compound; theory; NLO coefficient d_powder [pm/V]; maximum SHG coefficient d for parallel pump and harmonic polarizations [pm/V]; refraction index; Miller's delta [pm/V]; experiment
gallium arsenide; r2SCAN; 94.7; 129; 3.41; 0.079; refractive index = 3.6 (cubic -43m)